At the r2SCAN meta-GGA level, V_{Ga}[0] (site 3 of 8) in ordered GaAs0.375Sb0.625 (No. 6) (supercell size: 32 atoms) shows an electronic density of states near the Fermi level (within about 0.4 eV) of 0.257 states/eV per atom.